Computed values

Calculations on Ti3O4 (titanium oxide) [Fmm2, #42] with r2SCAN+U yield a magnetic moment of 0.00 μB/atom.

With r2SCAN+rVV10, we obtain for Re2OBr8 [P-1, #2] a magnetic moment of 0.00 μB/atom.

With vdW-DF-cx, we obtain for TaSeI [C2/m, #12] a magnetic moment of 0.00 μB/atom.

Calculations on Ti3Bi intermetallic [Cmcm, #63] with r²SCAN yield a magnetic moment of 0.00 μB/atom.

Calculations on LuSe2 (lutetium selenide) [P4/nmm, #129] with vdW-DF-cx yield a magnetic moment of 0.00 μB/atom.

With HSE06, we obtain for SrMnBi2 [I-4m2] (at 6 GPa) a magnetic moment of 0.00 μB/atom.

With r2SCAN+U, we obtain for FeCr(BO3)2 [R-3, #148] a magnetic moment of 0.20 μB/atom.

With HSE06, we obtain for VSn2S4Se2 [C2/m, #12] (on the lattice of TaSn2S4Se2) a magnetic moment of 0.11 μB/atom.